Compound	Space group	Method	Result
La1 Mg7 Zn5	Imm2	r²SCAN	ωp 4.5 eV; ⟨v_F²⟩^(1/2) 0.75 ×10⁶ m/s; DOS at EF summed over both spin channels 0.27 per eV per atom; EPC constant λ 0.25; transport e-ph coupling strength (λtr) 0.25; phonon energy at 50% of the integrated transport EPC strength λtr 13 meV
Nb1 Pd8	I4/mmm	r²SCAN	ωp 4.8 eV; ⟨v_F²⟩^(1/2) 0.46 ×10⁶ m/s; DOS at EF summed over both spin channels 0.62 per eV per atom; EPC constant λ 0.17; transport e-ph coupling strength (λtr) 0.17; phonon energy at 50% of the integrated transport EPC strength λtr 16 meV
L21 Au2HfIn	-	r²SCAN	ωp 5.7 eV; ⟨v_F²⟩^(1/2) 0.94 ×10⁶ m/s; DOS at EF summed over both spin channels 0.27 per eV per atom; EPC constant λ 0.47; transport e-ph coupling strength (λtr) 0.52; phonon energy at 50% of the integrated transport EPC strength λtr 6.0 meV
Hf3 N1	P6322	r²SCAN	ωp 2.1 eV; ⟨v_F²⟩^(1/2) 0.36 ×10⁶ m/s; logarithmic average phonon frequency ω_log 14 meV; λ-weighted rms phonon frequency √⟨ω²⟩ 23 meV; λ⟨ω²⟩ 120 meV²; median phonon energy weighted by α²F(ω)/ω 12 meV
N3 Ti4	Cmmm	r²SCAN	ωp 4.1 eV; ⟨v_F²⟩^(1/2) 0.36 ×10⁶ m/s; logarithmic average phonon frequency ω_log 35 meV; λ-weighted rms phonon frequency √⟨ω²⟩ 44 meV; λ⟨ω²⟩ 880 meV²; median phonon energy weighted by α²F(ω)/ω 32 meV
Ga1 Zn15	P-6m2	r²SCAN	ωp 8.0 eV; ⟨v_F²⟩^(1/2) 1.34 ×10⁶ m/s; logarithmic average phonon frequency ω_log 8.0 meV; λ-weighted rms phonon frequency √⟨ω²⟩ 12 meV; λ⟨ω²⟩ 87 meV²; median phonon energy weighted by α²F(ω)/ω 7.4 meV
As1 Te1 Ti1	Immm	r²SCAN	ωp 1.6 eV; ⟨v_F²⟩^(1/2) 0.43 ×10⁶ m/s; logarithmic average phonon frequency ω_log 18 meV; λ-weighted rms phonon frequency √⟨ω²⟩ 23 meV; λ⟨ω²⟩ 58 meV²; median phonon energy weighted by α²F(ω)/ω 20 meV
Ge1 S4 Sc5	I4/m	r²SCAN	ħω_p,a 4.6 eV; Drude plasma energy ħω_p in the c direction 5.2 eV
ζ′-Au5Sn	-	r²SCAN	ħω_p,a 6.9 eV; Drude plasma energy ħω_p in the c direction 6.0 eV
Cr2 Ti1	Fd-3m	r²SCAN	ωp 4.2 eV; ⟨v_F²⟩^(1/2) 0.44 ×10⁶ m/s; logarithmic average phonon frequency ω_log 28 meV; λ-weighted rms phonon frequency √⟨ω²⟩ 31 meV; λ⟨ω²⟩ 220 meV²; median phonon energy weighted by α²F(ω)/ω 31 meV
Y2Pt2In	P4/mbm	PBEsol + SOC	ωp 3.8 eV; ⟨v_F²⟩^(1/2) 0.40 ×10⁶ m/s; logarithmic average phonon frequency ω_log 9.7 meV; λ-weighted rms phonon frequency √⟨ω²⟩ 12 meV; λ⟨ω²⟩ 88 meV²; median phonon energy weighted by α²F(ω)/ω 9.3 meV
P1 Sb1 Ti1 Zr1	P63mc	PBEsol + SOC	ωp 2.1 eV; ⟨v_F²⟩^(1/2) 0.34 ×10⁶ m/s; DOS at EF summed over both spin channels 0.28 per eV per atom; EPC constant λ 0.13; transport e-ph coupling strength (λtr) 0.15; phonon energy at 50% of the integrated transport EPC strength λtr 26 meV
YIr3B2	P6/mmm	PBEsol + SOC	ħω_p,a 2.9 eV; Drude plasma energy ħω_p in the c direction 5.8 eV
Ga1 Zr2	I4/mcm	r²SCAN	ωp 4.1 eV; ⟨v_F²⟩^(1/2) 0.40 ×10⁶ m/s; logarithmic average phonon frequency ω_log 15 meV; λ-weighted rms phonon frequency √⟨ω²⟩ 17 meV; λ⟨ω²⟩ 150 meV²; median phonon energy weighted by α²F(ω)/ω 15 meV
Ge2 In1 Pr2	P4/mbm	r²SCAN	ħω_p,a 3.0 eV; Drude plasma energy ħω_p in the c direction 4.1 eV
Ba1 Pd1 Sb2	Cmcm	PBEsol + SOC	ωp 3.4 eV; ⟨v_F²⟩^(1/2) 0.63 ×10⁶ m/s; DOS at EF summed over both spin channels 0.30 per eV per atom; EPC constant λ 0.38; transport e-ph coupling strength (λtr) 0.37; phonon energy at 50% of the integrated transport EPC strength λtr 8.6 meV